Simulation summary

formula  symmetry  functional  remark  result
Sn₅Ti₃V₃  P6₃/mmc, hexagonal  GGA-PBE  -  net moment per formula unit 0.00 μB
Co₂GdGe₂  I4/mmm, tetragonal  GGA-PBEsol  doubtful; other calculations of this phase find no net moment  total spin moment 7.07 μB per formula unit
SiSe₂ (silicon diselenide)  I4̄2d, tetragonal  r2SCAN+rVV10  -  total magnetic moment 0.00 μB per formula unit
Au₄InSc  F4̄3m, cubic  r²SCAN  -  total moment μ_tot 0.00 μB per formula unit
MgNiP2O7  C2  r2SCAN+U  -  net moment per formula unit 0.00 μB
NiPt₆Zn₂  Amm2, orthorhombic  r²SCAN  the magnetic order is undecided  total spin moment 0.00 μB per formula unit
CrF₆Fe  Imma, orthorhombic  r2SCAN+U  -  total magnetic moment 0.00 μB/formula unit
CuGdGe  P6̄m2, hexagonal  r²SCAN  -  net magnetic moment 7.39 μB/formula unit
La₄O₂₂Si₄V₅  C2/m, monoclinic  r²SCAN  -  net magnetisation per formula unit 4.99 μ_B
Ag₃Co₃MnO₈  P2/m, monoclinic  r2SCAN+U+rVV10  the magnetic order is undecided  net magnetisation per formula unit 3.0 μ_B
KFeTe2  C2/m  r²SCAN  -  net magnetic moment 0.00 μB per formula unit
LiNi₃  Pm3̄m, cubic  LAK  -  net magnetisation per formula unit 1.63 μ_B
ScTa3N6  Ia-3  r²SCAN  -  magnetic moment per formula unit 0.00 μB
Al₄InP₅  I4̄, tetragonal  r2SCANh  -  total moment μ_tot 0.00 μB per formula unit
L21 AlCu₂Ti  -  GGA-PBE  -  net moment per formula unit 0.00 μB
CuAl2-type FeZr₂  -  r²SCAN  -  net moment 1.55 μB/formula unit
BaF₁₁LiMn₂  I4/mcm, tetragonal  PBE+U  another spin order may be lower  net moment 6.0 μB/formula unit
Ag₅PmZn  P4₂/mmc, tetragonal  GGA-PBEsol  4f moments left out  magnetic moment per formula unit 0.00 μB
La₃Si₄Sr₃  Amm2, orthorhombic  r²SCAN  -  total magnetic moment per formula unit 0.00 μB
In₂TaTi₃  P4/mmm, tetragonal  r²SCAN  -  net moment 0.00 μB/formula unit
AlCuNi₆  P4/mmm, tetragonal  r²SCAN  -  magnetic moment 2.91 μB per formula unit
Ca2MnI6  P-31m  BLYP+SOC  another spin order may be lower  magnetic moment 5.00 μB per formula unit
Cs4Pt3S5  R-3  r²SCAN  -  total magnetic moment 0.00 μB per formula unit
Al₂EuNiZn  I4mm, tetragonal  HISS  another spin order may be lower  net moment per formula unit 7.21 μB